Calculated properties

DFT (r2SCAN) predicts that cubic Sc3InN4 (space group P-43m) has a unit cell volume (8 atoms) of 117.6 Å³ and a volume per atom of 14.70 Å³. DFT (r2SCAN) gives orthorhombic CaNiO2 (space group Cmcm) (remark: doubtful) a unit cell volume (Z = 4) of 192.9 Å³. r2SCAN+D3(BJ) predicts that monoclinic C6H10O6 (space group C2) has a unit cell volume (Z = 2) of 382.7 Å³. DFT (r2SCAN) predicts that cubic Ti16NiPt16Ge16 (space group I-43m) has a unit cell volume of 1690 Å³ and a number of formula units Z of 2. DFT (r2SCAN) gives monoclinic Mg3Y2Co2 (space group P2/m) a unit cell volume of 150.7 Å³, a number of atoms in the cell of 7 and a volume per atom of 21.53 Å³. DFT (r2SCAN) predicts that monoclinic MgC2O4 (space group P21/c) has a unit cell volume (14 atoms) of 141.3 Å³. r2SCAN+U predicts that PbNiUO6 (space group P312) has a unit cell volume of 115.3 Å³, a number of atoms in the cell of 9 and a volume per atom of 12.81 Å³. DFT-PBE predicts that Rb2PdC2 (space group P-3m1) has a unit cell volume (5 atoms) of 138.2 Å³. DFT-PBEsol gives HfTaCN (space group P3m1) a unit cell volume (Z = 1) of 44.79 Å³ and a volume per atom of 11.20 Å³. r2SCAN+rVV10 gives defect chalcopyrite ZnGa2Te4 a unit cell volume of 421.0 Å³ and a number of formula units Z of 2. r2SCAN+U predicts that monoclinic La2FePdO6 (space group C2/m) has a unit cell volume of 253.2 Å³, a number of formula units Z of 2 and a volume per atom of 12.66 Å³. TM gives Sn2C3 (space group I-4m2) a unit cell volume of 275.2 Å³ and a number of formula units Z of 4. MACE-MPA-0 (machine-learned potential) gives monoclinic MnCoPt6Pd2Ni2 (space group Pm) a unit cell volume of 173.4 Å³, a number of formula units Z of 1 and a volume per atom of 14.45 Å³. DFT (r2SCAN) gives cubic Th2Pd6Ge (space group Fm-3m) a unit cell volume (36 atoms) of 686.5 Å³. r2SCAN+rVV10 gives hexagonal WMoSe4 (space group P-6m2) a unit cell volume of 123.9 Å³ and a number of formula units Z of 1. vdW-DF-cx predicts that hexagonal In2MoS2 (space group P63/mmc) has a unit cell volume of 214.2 Å³ and a number of atoms in the cell of 10.